compound & symmetry & system & functional & remark & result & measured \\
\hline
tetragonal barium manganese fluoride & I4$_{1}$/amd & - & r2SCAN+U & - & Néel temperature 1.1 K; mean-field ordering temperature 1.5 K; Curie–Weiss temperature -1.6 K; bandwidth of the spin-wave dispersion 0.16 meV; largest spin-wave velocity 0.080 km s⁻¹; lowest spin-wave speed c$_{min}$ 0.06 km s⁻¹ & BaMnF4 (Cmc21): Néel temperature 26 K, Curie-Weiss temperature -40 K \\
cubic Pd$_{3}$Sb & Pm$\bar{3}$m & cell parameters taken from Ni$_{3}$Sb & PET-OMat-S (machine-learned potential) & - & G$_{Hill}$ 123.6 GPa; polycrystalline Young's modulus (Hill) 342.6 GPa; stiffness matrix element C11 599.7 GPa; stiffness matrix element C12 452.3 GPa; stiffness matrix element C44 174.8 GPa; ν$_{VRH}$ 0.386 & - \\
NaCu2NbS4 & Ama2 & - & DFT-r2SCAN & - & DOS effective mass m$_{d}$* of the conduction band 3.4 m₀; effective density of states in the conduction band at 300 K 1.5e+20 cm^-3; spacing of the two lowest CBs 0.00 eV; valence-band hole effective mass 2.0 m₀; DOS effective mass m*$_{DOS}$ (holes) 3.4 m₀; N$_{v}$ at 300 K 1.6e+20 cm^-3 & - \\
AlZr3N2 & P63/mmc & - & DFT-r2SCAN & - & formation enthalpy -1.44 eV per atom & - \\
Egyptian blue (CaCuSi$_{4}$O$_{10}$) & - & - & r2SCAN+U & - & ΔE$_{hull}$ 7 meV atom⁻¹; crystal density 3.08 g/cm^3 & density 3.06 g/cm³ (cuprorivaite) \\
monoclinic Ba$_{2}$Co$_{2}$P$_{2}$N & C2/m & - & DFT-r2SCAN & The state that began with all its spins parallel has moments of quite other sizes, and lies 37 meV per spin above this order in r2SCAN, which is far less than in the model. So its spins don't follow the model, and none of these values can be relied on & mean local plus induced spin moment per Co atom 1.19 μ_B & - \\
double perovskite Ca$_{2}$MgIrO$_{6}$ & - & - & DFT-r2SCAN & - & Ir-projected spin moment magnitude from a calculation with spin-orbit coupling 1.06 μ_B; O-projected spin moment magnitude from a calculation with spin-orbit coupling 0.16 μ_B & - \\
orthorhombic Sr$_{2}$NiAgAs$_{4}$ & Amm2 & - & DFT-r2SCAN & - & volume-normalized absorption cross section of a small nanosphere in water (400–700 nm) 21 μm²/μm³; volume-normalized absorption cross section of a small nanosphere in water (700–1350 nm) 7.4 μm²/μm³ & - \\
triclinic CsCuFeF$_{6}$ & P1 & - & DFT-HSE06 & - & calculated E$_{g}$^dir 4.04 eV & - \\
amorphous Ge–Te–Se (26 at.% Ge, 9 at.% Te and 65 at.% Se) & - & - & r2SCAN with HSE06's shift & a learned potential made the glass; this method failed a lab check: Tauc gap, between like materials & calculated E$_{g}$ (Tauc) 1.460 eV & - \\
Co2Sn3Te3 & R-3 & - & DFT-r2SCAN & - & shear modulus G 56.1 GPa; elastic modulus 136 GPa; Poisson ratio 0.22; crystal density 7.46 g/cm^3; modulus of hydrostatic compression 79.7 GPa; universal anisotropy index (5G_V/G$_{R}$ + K$_{V}$/K$_{R}$ − 6) 0.21 & CoSn1.5Te1.5 (alloy, trigonal, R-3): density 7.5 g/cm³ (calculated from X-ray cell) \\
tetragonal Y$_{5}$Ga$_{2}$Al & I4/mcm & - & DFT-r2SCAN & - & magnetic moment per atom 0.11 Bohr magnetons per atom & - \\
cubic PdPtAuZn & F$\bar{4}$3m & - & DFT-r2SCAN & - & calculated E$_{g}$^SOC 0.00 eV & - \\
HgZnSe (6.25% Hg)–GaAs heterointerface grown on GaAs(110) & - & - & HSE06 with spin–orbit coupling & - & valence band discontinuity ΔE$_{v}$ (positive if higher in Hg$_{0.0625}$Zn$_{0.9375}$Se) -0.821 eV; calculated band gap of Hg$_{0.0625}$Zn$_{0.9375}$Se 2.078 eV; calculated band gap of GaAs 1.304 eV & - \\
rhombohedral Fe$_{4}$Ir$_{3}$Ga & R$\bar{3}$m & - & DFT-r2SCAN & - & magnetic moment per atom 1.77 Bohr magnetons per atom & - \\
triclinic dibromine trioxide & P$\bar{1}$ & - & the RPA on formation and cohesion (on r2SCAN's orbitals) & - & RPA energy of formation ΔE$_{f}$ 0.31 eV per atom; atomisation energy per atom within the random phase approximation (RPA) 1.63 eV per atom & - \\
monoclinic Y$_{3}$Cu$_{2}$Si$_{4}$ & C2/m & - & DFT-r2SCAN & - & C11 185 GPa; C12 62.0 GPa; C13 51.5 GPa; C22 215 GPa; C23 67.5 GPa; C33 203 GPa & - \\
orthorhombic ruthenium dinitride & Pnnm & - & r2SCAN, with independent particles & - & 193 nm k value of the film 1.96; n$_{film}$(193 nm) 1.14; thickness needed to block 193 nm light to OD 3 57 nm & - \\
monoclinic niobium pentoxide & P2$_{1}$/m & - & r2SCAN+rVV10 & - & average Bader volume of Nb 9.6 Å³; average Bader volume of O 13.4 Å³ & - \\
hexagonal ZrMn$_{6}$Si$_{6}$ & P6/mmm & double counting: fixed, bands: pbesol, kelvin: 600 & PBEsol+DMFT at 600 K with a fixed double counting & - & magnetic-ion share of the DMFT DOS at the gap edge where that share is smaller (0 if gapless or if a wide band sets the gap) 0.00 % & - \\
trigonal AlB$_{2}$P$_{2}$Sb & P3m1 & - & DFT-r2SCAN & - & wavenumber of the lowest-lying optical phonon at the Brillouin zone centre (negative if imaginary) 102.2 1/cm; orientation-averaged phonon thermal conductivity at 300 K 53.43 W/mK; lattice contribution to the thermal conductivity normal to the c axis at 300 K 61.67 W/mK; phonon thermal conductivity along the c-axis at 300 K 36.94 W/mK; orientation-averaged phonon thermal conductivity at 300 K for isotopically pure material 55.58 W/mK & - \\
orthorhombic strontium stannate & Imma & +2.4% uniaxial deformation along [010] & PBEsol+D3(BJ) & doubtful & directionally averaged hole effective mass (harmonic mean) 1.764 m₀ & - \\
triclinic Hf$_{7}$O$_{8}$N$_{4}$ & P$\bar{1}$ & - & DFT-HSE06 & - & calculated bandgap 3.94 eV & - \\
orthorhombic Zr$_{2}$Pt$_{7}$Au & Amm2 & - & DFT-PBEsol & - & shear modulus G 96 GPa; elastic modulus 254 GPa & - \\
MgNiPdF6 & P42nm & - & DFT-HSE06 & - & calculated E$_{g}$^dir 4.01 eV & - \\
hexagonal Al$_{3}$BC & P6$_{3}$cm & - & DFT-r2SCAN & - & formation enthalpy -0.20 eV per atom & - \\
triclinic Zr$_{2}$Mo$_{3}$WO$_{16}$ & P1 & +1% (001) biaxial strain & DFT-PBEsol & - & V/N 13.0 Å^3/atom & - \\
BaNd2CoS5 & I4/mcm & at 300 K & DFT-r2SCAN & - & ω at 50% κ$_{ph}$ accumulation 41 1/cm; ω at 90% κ$_{ph}$ accumulation 131 1/cm & - \\
YOBr on MoSTe & - & - & HSE06 with r2SCAN's spin-orbit shift & - & calculated band gap of MoSTe 1.49 eV; calculated band gap of YOBr 5.89 eV & - \\
C9H20ClO3PV & P-1 & - & r2SCAN+rVV10 & - & formation enthalpy -0.49 eV per atom & - \\
kermesite (antimony oxysulfide) & - & valence-band holes & r2SCAN with spin–orbit coupling & - & maximum power factor per unit relaxation time (PF/τ) at 300 K 6.0 ×10¹⁰ W/(m K² s); maximum power factor per unit relaxation time (PF/τ) at 600 K 10 ×10¹⁰ W/(m K² s); maximum power factor per unit relaxation time (PF/τ) at 900 K 13 ×10¹⁰ W/(m K² s) & - \\
tetragonal CaHf$_{4}$Rh$_{5}$ & P4/mmm & - & DFT-r2SCAN & - & reflectivity for light of wavelength 450 nm 33 %; reflectivity for light of wavelength 550 nm 37 %; reflectivity for light of wavelength 633 nm 50 %; reflectivity for light of wavelength 650 nm 51 % & - \\